Task: estimate the r2SCAN result for monoclinic C3La2W2 (C2/m).
Answer: ρ × λ (worst axis) 29.8 ×10⁻¹⁶ Ω m²

Task: estimate the r2SCAN result for rhombohedral Au6NiZn12 (R-3m).
Answer: ρ × λ (worst axis) 17.1 ×10⁻¹⁶ Ω m²

Q: What does r2SCAN give for monoclinic As2MgNi2 (C2/m)?
A: The ρ × λ (worst axis) is 15.8 ×10⁻¹⁶ Ω m².

Task: estimate the r2SCAN+rVV10 result for tetragonal Bi5SbSr8 (I-4).
Answer: ρ × λ (worst axis) 43.0 ×10⁻¹⁶ Ω m²

Task: estimate the r2SCAN result for orthorhombic Sc3Se2Si (Immm).
Answer: ρ × λ (worst axis) 23.8 ×10⁻¹⁶ Ω m²

Task: estimate the r2SCAN result for tetragonal FeGaMnRh (P-4m2).
Answer: ρ × λ (worst axis) 31.7 ×10⁻¹⁶ Ω m² and spin polarization of the current 30 %

Task: estimate the r2SCAN+U result for Cr5O9 (P-1).
Answer: ρ × λ (worst axis) 110 ×10⁻¹⁶ Ω m² and spin polarization of the current 100 %

Task: estimate the r2SCAN result for tetragonal CuNiTi (I4mm).
Answer: ρ × λ (worst axis) 19.4 ×10⁻¹⁶ Ω m²